First-principles data

| Compound | Space group | System | Method | Remark | Result |
|---|---|---|---|---|---|
| BaGeTeO6 | P-6c2 | Ni on Te's site | r2SCAN with HSE06 band edges | further charges may be stable | emission linewidth at 300 K for hole capture by the -2 charge state 0.51 eV |
| hexagonal La2O3 | - | V_O, site 2d at 1/3 2/3 0.65 | DD-RSH-CAM | further charges may be stable | emission linewidth at 300 K for hole capture by the +1 charge state 0.65 eV |
| 1T-ZrS2 | P-3m1 | Nb on Zr's site | hybrid DFT (HSE06) | - | emission linewidth at 300 K for hole capture by the 0 charge state 0.35 eV |
| YScO3 | Ibca | Zr on Y's site, site 8e at 0 0.25 0.04 | hybrid DFT (HSE06) | - | emission linewidth at 300 K for hole capture by the 0 charge state 0.72 eV |
| olivine-type Ca2SiS4 | - | Al_Si | r2SCAN with HSE06 band edges | - | free-to-bound emission linewidth at 300 K (electron capture in charge state 0) 0.54 eV |
| Ag2BeGeS4 | I-4 | Ge on S's site | r2SCAN with HSE06 band edges | - | emission linewidth at 300 K for hole capture by the -1 charge state 0.25 eV |
| triclinic Hf3TiO8 | P-1 | Cl_O, site 2i at 0.43 0.66 0.92 | hybrid DFT (HSE06) | further charges may be stable | emission linewidth at 300 K for hole capture by the 0 charge state 0.68 eV |
| triclinic Ga7AlO12 | P-1 | N_O, site 2i at 0.29 0.06 0.28 | r2SCAN with HSE06 band edges | - | free-to-bound emission linewidth at 300 K (electron capture in charge state 0) 0.71 eV |
| orthorhombic Lu2WO6 | P212121 | H_i | r2SCAN with HSE06 band edges | - | emission linewidth at 300 K for hole capture by the 0 charge state 0.66 eV |
| trigonal BaCa2MgSi2O8 | P-3 | V_Si | r2SCAN with HSE06 band edges | - | emission linewidth at 300 K for hole capture by the -4 charge state 0.62 eV |
| monoclinic Pb3GeO5 | P21 | N_O, site 2a at 0.33 0.09 0.31 | r2SCAN with HSE06 band edges | - | free-to-bound emission linewidth at 300 K (electron capture in charge state 0) 0.53 eV |
| stannite Ag2CdSnS4 | - | vanadium replacing Sn | r2SCAN+rVV10 with HSE06 band edges | - | free-to-bound emission linewidth at 300 K (electron capture in charge state +1) 0.27 eV |
| triclinic BaP8 | P-1 | V_P, site 2i at 0.1 0.38 0.67 | r2SCAN with HSE06 band edges | further charges may be stable | free-to-bound emission linewidth at 300 K (electron capture in charge state 0) 0.25 eV |
| tetragonal KNaNdTaO5 | P4/nmm | Zr_Nd | r2SCAN with HSE06 band edges | further charges may be stable | emission linewidth at 300 K for hole capture by the 0 charge state 0.62 eV |
| Cs2Ac2ZrSe6 | C2/m | Zr on Ac's site | r2SCAN+rVV10 with HSE06 band edges | further charges may be stable | emission linewidth at 300 K for hole capture by the 0 charge state 0.31 eV |
| Bi4V2O11 | P-1 | interstitial V | r2SCAN with HSE06 band edges | further charges may be stable | emission linewidth at 300 K for hole capture by the +4 charge state 0.58 eV |
| 2H-WSe2 | P63/mmc | Co_i | hybrid DFT (HSE06) | - | emission linewidth at 300 K for hole capture by the 0 charge state 0.26 eV |
| triclinic AgZn3GaS5 | P1 | V_Ag, site 1a at 0.5 0.13 0.4 | r2SCAN with HSE06 band edges | further charges may be stable | free-to-bound emission linewidth at 300 K (electron capture in charge state 0) 0.51 eV |
| tetragonal BaSr2AlO4F | I4/mcm | S_F | r2SCAN with HSE06 band edges | - | free-to-bound emission linewidth at 300 K (electron capture in charge state 0) 0.52 eV |
| perovskite KMgF3 | Pm-3m | O_F | r2SCAN with HSE06 band edges | - | emission linewidth at 300 K for hole capture by the -1 charge state 0.79 eV |
| cubic InAl3P4 | P-43m | O_P | r2SCAN with HSE06 band edges | further charges may be stable | emission linewidth at 300 K for hole capture by the -1 charge state 0.43 eV |
| calcium ferrite-type SrIn2O4 | - | V_O, site 4c at 0.48 0.25 0.28 | hybrid DFT (HSE06) | further charges may be stable | emission linewidth at 300 K for hole capture by the +1 charge state 0.57 eV |
| HfZrO4 | Cmmm | Si_Zr | r2SCAN with HSE06 band edges | further charges may be stable | free-to-bound emission linewidth at 300 K (electron capture in charge state +1) 0.71 eV |
| triclinic Pr5Si2O8(SeO3)3F | P-1 | N_O, site 2i at 0.36 0.67 0.09 | r2SCAN with HSE06 band edges | - | free-to-bound emission linewidth at 300 K (electron capture in charge state 0) 0.59 eV |